DFT results

| crystal | symmetry | theory | volume of the unit cell [Å³] | number of formula units Z |
|---|---|---|---|---|
| MgGeP2 | I-42d | r2SCAN+rVV10 | 350.1 | 4 |